compound, symmetry, theory, result
strontium nickel germanide (SrNi2Ge2), "I4/mmm, no. 139", r²SCAN, ΔH_f -0.52 eV/atom
terbium aluminum germanide (TbAl2Ge2), "P-3m1, no. 164", "PBEsol, harmonic", "highest phonon frequency calculated with PBEsol 315 cm⁻¹; most negative imaginary-mode wavenumber calculated with the PBEsol functional (0 if none) 0 cm⁻¹; lowest Γ-point optical phonon frequency (PBEsol, negative if imaginary) 112 cm⁻¹; mean vibration frequency ⟨ω⟩ of germanium atoms with the PBEsol functional 165 cm⁻¹; 1D u_rms (Ge, 298 K, PBEsol) 0.087 Å; 1D u_rms (Ge, 0 K, PBEsol) 0.0419 Å"